Simulation summary

HSE06 run on amorphous O-Zr (33.3 at.% Zr, balance O), sodium-on-zirconium substitution, site-averaged (remark: this method missed its lab check; a learned potential made the glass) finished: vertical level above valence band (charge -2 to -3) = 3.67 eV, vertical level below conduction band (charge -2 to -3) = 1.54 eV
r²SCAN run on Y2Zr3Zn2 in No. 160, (0001)-oriented surface, Y-terminated, with 2 Zr beneath finished: work function = 2.77 eV
r²SCAN run on Rb5KAu6 in No. 71 finished: energy above hull = 27 meV/atom, cohesive energy = 2.39 eV/atom, density = 6.78 g/cm³, formation energy with spin-orbit coupling = -0.239 eV/atom
r²SCAN run on SrAgO2 in No. 12, (110)-oriented surface, 8.6-Å-thick slab finished: surface energy = 1.33 J/m2
r2SCAN+U run on Co6OF11 in No. 38 finished: elastic constant (C44) = 6.7 GPa, elastic constant (C55) = 42.8 GPa, elastic constant (C66) = 40.7 GPa
r2SCAN+U shifted to the HSE06 gap run on SrMn2(PO4)2 in P-1 finished: refractive index at long wavelengths = 1.66, electronic permittivity = 2.76, refractive index at 589 nm = 1.68, birefringence at long wavelengths = 0.011, birefringence at 589 nm = 0.011, Abbe number = 63
r²SCAN run on La2Ni2Al in No. 15, (001)-oriented surface, terminated by half a layer of Ni, with La beneath finished: surface energy = 1.15 J/m2
r2SCAN+rVV10 with HSE06 band edges run on Fm-3m Li2Se(111) on P-3m1 SrMg2Bi2(0001) finished: valence offset (film less substrate) = -2.64 eV, conduction offset (film less substrate) = 0.470 eV
rev-vdW-DF2 run on PdPtSn2S8 in No. 2, +1.2% biaxial strain parallel to (100) finished: energy relative to the unstrained cell = 3.073 meV/atom, mean in-plane stress, positive in tension = 1.938 GPa
HSE06 run on WMoO6 in No. 38, (100)-oriented surface, terminated by half a layer of O, with WO2 beneath, from the bulk band edges finished: surface electron affinity = 6.01 eV
PET-MAD-S 1.6 (machine-learned potential) run on LaInSi in No. 47 finished: volume = 25.2 Å³/atom
r2SCAN+rVV10 run on Fr3Cu2Cl6 in No. 139 finished: states at Fermi level with spin-orbit coupling = 0.13 per eV per atom
r²SCAN run on Zr3I4Br2 in No. 157 finished: volume = 33.2 Å³/atom
r2SCAN+rVV10 run on Sc4GeS3 in No. 12 finished: energy of formation = -1.88 eV/atom
r2SCAN+rVV10 run on BaV2F12 in No. 5 finished: exfoliation energy = 10.3 meV/Å², exfoliation energy = 15 meV/atom, layer ionisation energy = 10.40 eV, layer electron affinity = 6.90 eV, layer thickness between outermost nuclei = 7.74 Å
HSE06 run on amorphous Ge37Ga15Sb6S42 (remark: a learned potential made the glass) finished: calculated gap without tail states = 1.802 eV